First-principles data

When C$_{10}$H$_{12}$O$_{8}$ [P$\bar{1}$] is calculated with r2SCAN+rVV10, the energy above the convex hull is 253 meV per atom, the E$_{coh}$ per atom is 4.79 eV per atom and the density is 1.56 g/cm^3.
We ran r2SCAN+U+rVV10 on iron dibromide [Ibam] and found that its electron DOS mass m$_{de}$ is 11 m_e, its conduction-band effective DOS at 300 K is 9.6e+20 cm⁻³, its separation between the lowest conduction band and the next one of the same spin is 0.17 eV, its hole effective mass is 5.4 m_e, its effective hole mass for density of states calculations is 8.4 m_e and its VB effective density of states at 300 K is 6.1e+20 cm⁻³.
We ran vdW-DF2 on Mg$_{6}$O$_{8}$Zr [Fm$\bar{3}$m] and found that its volume is 11 A^3/atom.
When CaGaIn$_{2}$Sn [Cmcm] is calculated with r²SCAN, the density of states at the Fermi level with spin-orbit coupling is 0.40 per eV per atom.
When MgRu$_{2}$Sn [P4/mmm] is calculated with r²SCAN, the density of states at the Fermi level is 0.91 per eV per atom.
When As$_{2}$C$_{2}$Hf$_{3}$Nb [P3m1] is calculated with r²SCAN, the 5d-projected electron count per Hf site in the occupied bands is 2.9, the 4d-projected electron count per Nb site in the occupied bands is 4.1, the mean energy of the filled niobium 4d states measured from the Fermi level is -3.06 eV, the 2p-projected electron count per C site in the occupied bands is 3.3, the mean energy of the filled carbon 2p states measured from the Fermi level is -3.55 eV and the 4s-projected electron count per As site in the occupied bands is 1.5.
When Ba2Ca2Sb2O [I4/mmm] is calculated with r2SCAN + SOC (remark: The undoped crystal's own electrons and holes change the coefficient by 10 μV/K or more up to 10¹⁸ per cm³ at 600 K and up to 10¹⁹ at 900 K, and the second set's often at heavier doping and lower temperature too. Those values hang on the gap, and on giving electrons and holes the same relaxation time. r2SCAN usually makes a gap too narrow. HSE06 gives these bands a gap of 0.72 eV), the σ/τ (undoped, 300 K) is 5.3e-05 ×10¹⁸ per Ω m s, the σ/τ (undoped, 600 K) is 0.021 ×10¹⁸ per Ω m s and the σ/τ (undoped, 900 K) is 0.19 ×10¹⁸ per Ω m s.
We ran r2SCAN+rVV10 on the (021) surface of K2PdP2 [Cmcm] and found that its specific surface energy is 0.4 J/m².
When Al$_{2}$InNi$_{9}$ [P4/mmm] is calculated with r²SCAN, the formation energy from the elements is -0.3 eV per atom.
When Ga2Mo3O12 [Pbcn] is calculated with r²SCAN, the effective hole mass along the crystallographic c axis is 5.0 m_e, the hole effective mass along the b axis is 5.4 m_e and the m$_{h}$* (∥ a) is 7.2 m_e.
We ran the Bethe-Salpeter equation for an X-ray absorption spectrum (on r2SCAN's bands) on ramsdellite titanium(IV) oxide [Pnma] (element: O, site: O2) (remark: at one of O's 2 sites) and found that its BSE absorption cross-section at the first O K-edge peak is 2.18 Mb.
We ran r²SCAN on magnesium zirconium trioxide [R$\bar{3}$] and found that its volume is 12 A^3/atom.